Simulation summary

PBEsol gives ZrLi₂F₆ (P3̄1m, #162) a volume of the unit cell of 99.54 Å³ and a number of atoms in the cell of 9. r2SCAN predicts that FeAs₄ (C2/m, #12) has a volume of the unit cell (10 atoms) of 181.0 Å³. r2SCAN gives AlAsO₄ (I4₁md, #109) a volume of the unit cell (24 atoms) of 215.0 Å³. PBEsol gives ordered Pd₂Si₀.₅Ge₀.₅ (Imma, #74) a volume of the unit cell of 353.7 Å³ and a number of atoms in the cell of 24. PET-OMAD-S (machine-learned potential) gives ordered ZnS₀.₅Te₀.₅ (P3m1, #156) a volume of the unit cell of 93.99 Å³ and a number of atoms in the cell of 4. PBEsol predicts that Fe₄Nb₂ZrSi (R3m, #160) has a volume of the unit cell (hexagonal axes, Z = 9) of 971.3 Å³. SevenNet-l3i5 (machine-learned potential) gives ZnCuBaAs₂ (I4̄m2, #119) a volume of the unit cell (10 atoms) of 222.4 Å³ and a volume per atom of 22.24 Å³. r2SCAN predicts that Ge₃Pb₂C₃ (Fmm2, #42) has a volume of the unit cell of 560.7 Å³ and a number of atoms in the cell of 32. r2SCAN predicts that Heusler SnPd₂Y has a volume of the unit cell of 307.8 Å³ and a number of atoms in the cell of 16. MACE-MPA-0 (machine-learned potential) gives Zn₃TeO₆ (R3, #146) a volume of the unit cell (hexagonal axes, 30 atoms) of 336.9 Å³ and a volume per atom of 11.23 Å³. r²SCAN+rVV10 predicts that GaBr₂ (Cm, #8) has a volume of the unit cell (12 atoms) of 388.5 Å³. r²SCAN+rVV10 predicts that PdSeS (P2₁2₁2₁, #19) has a volume of the unit cell (Z = 4) of 246.7 Å³. PBEsol+D3(BJ) gives SnMgO₃ (R32, #155) a volume of the unit cell (hexagonal axes, Z = 6) of 341.5 Å³. r2SCAN predicts that MgAgAs-type SnAuSc has a volume of the unit cell (12 atoms) of 270.4 Å³. rigid-ion Morse (force field) gives GeSi3O8 (C2) a volume of the unit cell (24 atoms) of 347.7 Å³. r2SCAN predicts that A15 V3Ir (Pm-3n) has a volume of the unit cell (8 atoms) of 107.9 Å³.